Calculated properties

TaSiGe (space group P3_112) was studied in DFT-PBEsol, where its unit cell volume (Z = 3) equals 135.2 Å³.